Simulation summary

When W3VO8 (Immm) (-1.2% uniaxial strain parallel to [001]) is calculated with GGA-PBEsol (remark: doubtful: the cell isn't fully relaxed), the calculated band gap Eg is 0.0 eV.
We ran HSE on SrY2H4O2 (I4/mmm) and found that its calculated band gap Eg is 1.6 eV.
We ran HSE on CuLiI2 (I-42d) and found that its calculated band gap Eg is 3.8 eV.
We ran HSE on NiLaSb (P63mc) and found that its calculated band gap Eg is 0.0 eV.